Simulation summary

At the DFT (r2SCAN) level, ZrNb3N4 in P-6m2 (spin-orbit: if heavy) shows a ρ(300 K) for 8 nm × 8 nm wire (r2SCAN, SOC-corrected where applicable) of 41.3 μΩ·cm.
At the DFT (r2SCAN) level, titanium aluminum carbide (Ti₂AlC) in R-3m shows a ρ(300 K) for 8 nm × 8 nm wire (r2SCAN, SOC-corrected where applicable) of 19.4 μΩ·cm, a Drude relaxation time at room temperature (r2SCAN, with any spin-orbit correction) of 24.3 fs, a phonon-limited electrical resistivity at 77 K from the Ziman formula of 1.05 μΩ·cm, a Drude plasma frequency from r2SCAN, SOC-corrected where applicable of 3.74 eV, a phonon-limited TCR at room temperature (r2SCAN, including any SOC correction) of 0.441 % per K and a resistivity anisotropy ρ_max/ρ_min (r2SCAN, with any spin-orbit correction) of 4.81.
At the DFT (r2SCAN) level, NaTl-type LiCd in Fd-3m shows a ρ(300 K) for 8 nm × 8 nm wire (r2SCAN, SOC-corrected where applicable) of 20.3 μΩ·cm, a Drude relaxation time at room temperature (r2SCAN, with any spin-orbit correction) of 10.6 fs, a phonon-limited electrical resistivity at 77 K from the Ziman formula of 1.44 μΩ·cm, a Drude plasma frequency from r2SCAN, SOC-corrected where applicable of 7.47 eV, a phonon-limited TCR at room temperature (r2SCAN, including any SOC correction) of 0.364 % per K and a resistivity anisotropy ρ_max/ρ_min (r2SCAN, with any spin-orbit correction) of 1.00.
At the DFT (r2SCAN) level, Sc₂SiBSe in P-6m2 (spin-orbit: if heavy) shows a ρ(300 K) for 8 nm × 8 nm wire (r2SCAN, SOC-corrected where applicable) of 21.8 μΩ·cm.
According to DFT (r2SCAN), Zr3GeO in Cmcm has a ρ(300 K) for 8 nm × 8 nm wire (r2SCAN, SOC-corrected where applicable) of 47.8 μΩ·cm, a Drude relaxation time at room temperature (r2SCAN, with any spin-orbit correction) of 13.0 fs, a phonon-limited resistivity at 77 K from the Ziman formula (r2SCAN, including any spin-orbit correction) of 4.98 μΩ·cm, a Drude plasma frequency from r2SCAN, SOC-corrected where applicable of 3.01 eV, a phonon-limited TCR at room temperature of 0.388 % per K and a resistivity anisotropy ρ_max/ρ_min (r2SCAN, with any spin-orbit correction) of 3.14.
At the DFT (r2SCAN) level, WC-type MoC shows a ρ(300 K) for 8 nm × 8 nm wire (r2SCAN, SOC-corrected where applicable) of 22.3 μΩ·cm, a Drude relaxation time at room temperature (r2SCAN, with any spin-orbit correction) of 33.4 fs, a phonon-limited resistivity at 77 K from the Ziman formula (r2SCAN, including any spin-orbit correction) of 0.33 μΩ·cm, a Drude plasma frequency from r2SCAN, SOC-corrected where applicable of 4.17 eV, a phonon-limited TCR at room temperature (r2SCAN, including any SOC correction) of 0.543 % per K and a ρ_max/ρ_min over crystal directions of 1.30.
At the DFT (r2SCAN) level, Zr3GeN2 in P63/mmc shows a ρ(300 K) for 8 nm × 8 nm wire (r2SCAN, SOC-corrected where applicable) of 52.2 μΩ·cm, a Drude relaxation time at room temperature (r2SCAN, with any spin-orbit correction) of 7.6 fs, a phonon-limited electrical resistivity at 77 K from the Ziman formula of 4.82 μΩ·cm, a Drude plasma frequency from r2SCAN, SOC-corrected where applicable of 4.16 eV, a phonon-limited TCR at room temperature (r2SCAN, including any SOC correction) of 0.399 % per K and a resistivity anisotropy ρ_max/ρ_min (r2SCAN, with any spin-orbit correction) of 1.07.